Calculated properties

According to r²SCAN+rVV10, TlSrPS$_4$ (space group Pnma) has a centroid of the Tl-projected phonon DOS of 40 cm⁻¹, a centroid of the Sr-projected phonon DOS of 105 cm⁻¹, a centroid of the P-projected phonon DOS of 410 cm⁻¹ and a centroid of the S-projected phonon DOS of 229 cm⁻¹.
At the r2SCAN meta-GGA level, MnAu$_4$ (space group I4/m) shows a centroid of the Mn-projected phonon DOS of 149 cm⁻¹ and a centroid of the Au-projected phonon DOS of 87 cm⁻¹.